crystal; space group; case; functional; remark; result
orthorhombic Ni5Si; #65; -; DFT (r2SCAN); -; formation energy -0.26 eV/atom
triclinic C6H16Cu2N2O12; #2; -; HSE06+D3(BJ); -; calculated smallest direct gap 0.761 eV
trigonal Hf2(CN2)N2; #164; -; r2SCAN+rVV10; -; formation energy -1.36 eV/atom
rocksalt RbF(110); -; top layer RbF, then RbF, from the bulk band edges; DFT (r2SCAN); -; surface electron affinity -0.12 eV
rhombohedral Cd4Zn3Te7; #160; -; PET-OMat-S (machine-learned potential); -; "elastic constant C44 13.83 GPa; Poisson's ratio (Hill average) 0.314; longitudinal speed of sound in a polycrystal 3.251 km/s; transverse speed of sound in a polycrystal 1.693 km/s; elastic Debye temperature 175.1 K"
V4Pt5Zn; P4/mmm; -; DFT (r2SCAN); metallic, and in good metals electrons carry most of the heat; "bulk over shear modulus 1.80; longitudinal sound speed 5.04 km/s; transverse sound speed 2.85 km/s; mean sound speed 3.17 km/s; Debye temperature 390 K; minimum lattice thermal conductivity 1.0 W/(m K)"
Cs2TcF6; P-3m1; -; DFT (r2SCAN); -; "quadrupole coupling size (Tc) 5.16 MHz; highest NQR line (Tc) 0.860 MHz; field gradient Vzz (F) 10.5 ×10²¹ V/m²; field gradient's asymmetry (F) 0.06"
glassy SrTiO3; -; holes trapped by the film itself, average over sites; hybrid DFT (HSE06); "this method missed its lab check; a learned potential made the glass"; "vertical level above valence band (charge +1 to 0) 2.74 eV; vertical level below conduction band (charge +1 to 0) 2.06 eV"